Calculated properties

amorphous Ge41As20Sn8Te31 was studied in r2SCAN+rVV10 (remark: a learned potential made the glass), where its mass density equals 5.49 g cm⁻³.
Within r2SCAN meta-GGA, Ba2 O16 Zr7 in R-3 is found to have a ⟨V_Bader⟩(Ba) of 21.9 Å^3, a ⟨V_Bader⟩(Zr) of 10.2 Å^3 and a ⟨V_Bader⟩(O) of 13.4 Å^3.
Ca1 Ga2 Ni2 in I4/mmm was studied in r2SCAN meta-GGA, where its volume-specific absorption cross-section σ_abs/V of a small sphere in H₂O (400–700 nm) equals 24 μm²/μm³ and its volume-specific absorption cross-section σ_abs/V of a small sphere in H₂O (700–1350 nm) equals 5.8 μm²/μm³.
Within EAM (force field), Ag1 Al4 Mg1 in C2/m (biaxially strained by +2.4% in the (001) plane, cell otherwise fixed) is found to have a lowest Γ-point phonon frequency excluding acoustic modes (imaginary reported as negative) of 44.52 cm^-1.
Cs5AuBr4 in I4/mmm was studied in r2SCAN+rVV10, where its maximum phonon wavenumber equals 109 cm^-1, its frequency of the highest longitudinal optical (LO) mode at the Γ point equals 109 cm^-1, its first moment of the normalized phonon density of states equals 58 cm^-1, its Debye temperature from the mean phonon frequency equals 112 K, its largest gap in the phonon spectrum equals 0 cm^-1 and its vibrational zero-point energy equals 10.9 meV/atom.
Cu1 Ni1 in P4/nmm was studied in DFT (PBEsol), where its EPC constant λ for minority-spin electrons equals 0.36 and its spin-resolved λtr for the minority channel equals 0.44.
Rb2 Se1 Te1 Tl1 in P21/m was studied in r2SCAN+rVV10, where its volume-specific absorption cross-section σ_abs/V of a small sphere in H₂O (400–700 nm) equals 8.2 μm²/μm³ and its volume-specific absorption cross-section σ_abs/V of a small sphere in H₂O (700–1350 nm) equals 13 μm²/μm³.
Within r2SCAN+rVV10 with HSE06 band edges, beryllium at the aluminum position in Al2 Se3 in Cc (on the 4a site, fractional coordinates 0, 0.08, 0) (remark: further charges may be stable) is found to have an acceptor ionization energy (0/−) of 0.88 eV and a trap depth Ec − Et (0/−) of 2.09 eV.
Ga1 La2 Si3 in Pmm2 was studied in DFT (PBEsol), where its lowest Γ-point phonon frequency excluding acoustic modes (imaginary reported as negative) equals 26.76 cm^-1, its λ equals 0.658 and its electron mean free path (EMFP) at 300 K equals 4.118 nm.
Within r2SCAN+rVV10, a PtSi(011)/PtF4(110) junction is found to have a shortest film–substrate distance of 1.57 Å and an interface dipole of -3.01 eV.
PrP3O9·3H2O in P-6 was studied in r2SCAN meta-GGA (remark: signs depend on the cell's orientation), where its clamped-ion electro-optic coefficient r22 equals 0.16 pm/V and its clamped-ion electro-optic coefficient r11 equals 0.06 pm/V.
Within PET-OMat-S (machine-learned potential), B1 N2 Sc1 in C2/m (uniaxial [100] strain of +1%) is found to have a strain-induced change in total energy of 0.989 meV/atom and a uniaxial normal stress (compression negative) of 3.374 GPa.